Calculated properties

Crystal & Symmetry & Theory & Result \\
\hline
WMo₂PtN & P4/mmm & DFT-r2SCAN & zz component of the W electric-field-gradient tensor in its principal axis system -28.2 ×10²¹ V/m²; η_Q(W) 0.00; zz component of the Mo electric-field-gradient tensor in its principal axis system -8.81 ×10²¹ V/m²; η_Q(Mo) 0.16; modulus of the molybdenum nuclear quadrupole coupling e²Qq/h 4.69 MHz; highest NQR transition frequency for Mo 1.40 MHz \\
Mg₂Pd₃Sn & Cmmm & DFT-r2SCAN & zz component of the Mg electric-field-gradient tensor in its principal axis system -0.42 ×10²¹ V/m²; η_Q(Mg) 0.14; modulus of the magnesium nuclear quadrupole coupling e²Qq/h 2.02 MHz; highest NQR transition frequency for Mg 0.604 MHz; zz component of the Sn electric-field-gradient tensor in its principal axis system 8.10 ×10²¹ V/m²; η_Q(Sn) 0.06 \\
VPt₆In & P4/mmm & DFT-r2SCAN & zz component of the V electric-field-gradient tensor in its principal axis system -3.31 ×10²¹ V/m²; η_Q(V) 0.00; modulus of the vanadium nuclear quadrupole coupling e²Qq/h 4.16 MHz; highest NQR transition frequency for V 0.891 MHz; zz component of the In electric-field-gradient tensor in its principal axis system 2.47 ×10²¹ V/m²; η_Q(In) 0.00 \\
NaCu(IO3)3 & P-1 & DFT-r2SCAN & zz component of the Na electric-field-gradient tensor in its principal axis system 0.50 ×10²¹ V/m²; η_Q(Na) 0.97; modulus of the sodium nuclear quadrupole coupling e²Qq/h 1.26 MHz; highest NQR transition frequency for Na 0.719 MHz \\
MgGa6Al5 & C2/m & DFT-r2SCAN & zz component of the Mg electric-field-gradient tensor in its principal axis system 0.32 ×10²¹ V/m²; η_Q(Mg) 0.41; modulus of the magnesium nuclear quadrupole coupling e²Qq/h 1.55 MHz; highest NQR transition frequency for Mg 0.452 MHz \\
Mg3Ag2Zn9 & Immm & DFT-r2SCAN & zz component of the Ag electric-field-gradient tensor in its principal axis system 5.25 ×10²¹ V/m²; η_Q(Ag) 0.18 \\
AcHBrCl & R3m & r2SCAN+rVV10 & zz component of the Ac electric-field-gradient tensor in its principal axis system 25.8 ×10²¹ V/m²; η_Q(Ac) 0.00; zz component of the H electric-field-gradient tensor in its principal axis system -0.37 ×10²¹ V/m²; η_Q(H) 0.00; modulus of the hydrogen nuclear quadrupole coupling e²Qq/h 0.025 MHz; highest NQR transition frequency for H 0.019 MHz \\
Ca₃Pd₂Ga₂ & Pbcm & DFT-r2SCAN & zz component of the Pd electric-field-gradient tensor in its principal axis system 10.9 ×10²¹ V/m²; η_Q(Pd) 0.84; modulus of the palladium nuclear quadrupole coupling e²Qq/h 174 MHz; highest NQR transition frequency for Pd 47.4 MHz \\